ScFeZn (Imma); DFT (r2SCAN); incompressibility: 96 GPa
Sc<sub>2</sub>BiTe (R-3m); r2SCAN+rVV10; incompressibility: 67 GPa